Simulation summary

Ti₃Fe₅P₄ [#6] | DFT-r2SCAN | convex hull distance ΔE_hull 27 meV per atom | cohesive energy 5.05 eV/atom | N(EF) 0.42 per eV per atom | bare linear specific-heat coefficient γb 12.0 mJ/(mol K²) | density 6.22 g cm⁻³